Simulation summary

1. gold aluminum fluoride AuAlF6 (R-3, no. 148): r²SCAN+D3(BJ)-ATM cell volume (hexagonal axes) 285.5 Å³, number of atoms in the cell 24
2. SnPtS2Se2 (Pm, no. 6): rev-vdW-DF2 conventional cell volume 271.3 Å³, number of atoms in the cell 12
3. Li4Tl2ICl5 (I-42m, no. 121): MACE-MPA-0 (machine-learned potential) unit cell volume 635.9 Å³, number of formula units Z 2
4. intermetallic Mn3RuRh12 (P4/mmm, no. 123): r²SCAN volume of the conventional unit cell 219.4 Å³, number of atoms in the cell 16
5. intermetallic RuRh (P-3m1, no. 164): r²SCAN unit cell volume 54.52 Å³, number of atoms in the cell 4
6. intermetallic LaNiAl3 (I4mm, no. 107): r²SCAN unit-cell volume (Z = 2) 192.5 Å³
7. beryllium platinum oxide BePtO3 (R-3c, no. 167): r²SCAN conventional cell volume (hexagonal axes) 280.5 Å³, number of formula units Z 6, volume per atom 9.350 Å³
8. chromium vanadium oxide Cr2VO6 (P21/c, no. 14): r²SCAN+U unit-cell volume 350.6 Å³, number of atoms in the cell 36
9. intermetallic Y2PtAu3 (Pmm2, no. 25): r²SCAN unit cell volume (Z = 1) 128.6 Å³
10. OsPTe (P21/c, no. 14): PBE cell volume V 229.3 Å³, number of atoms in the cell 12
11. Co3O2F4 (P21, no. 4): r²SCAN+U volume of the unit cell 196.4 Å³, number of atoms in the cell 18
12. FrK3Br4 (Cmmm): PET-MAD-S 1.6 (machine-learned potential) volume of the conventional unit cell 649.0 Å³, number of atoms in the cell 16